Simulation summary

crystal; symmetry; theory; bulk modulus [GPa]
ZrLuSb; I4/mmm, no. 139; r2SCAN; 85.9
Sc2HfSi2; P4/mbm; r2SCAN; 101
Au2CaSrGe2; P-3m1, no. 164; r2SCAN; 53.3
Ti2Mg3O7; Cmc21, no. 36; r2SCAN; 170
AgAsO2; C2, no. 5; r2SCAN; 47.3
Ba3P2O; Pbam; r2SCAN+rVV10; 42.4